r2SCAN meta-GGA gives NaCuAl2Si (space group I4/mmm) a unit cell volume (Z = 4) of 347.8 Å³.
rVV10 gives ScSb3SeTe5 (space group R3m) a unit cell volume (hexagonal axes, 30 atoms) of 965.0 Å³ and a volume per atom of 32.17 Å³.